Computed values

Formula, Symmetry, Theory, States at the Fermi level [per eV per atom]
Ce₂OsN₃, Immm, r2SCAN meta-GGA, 0.59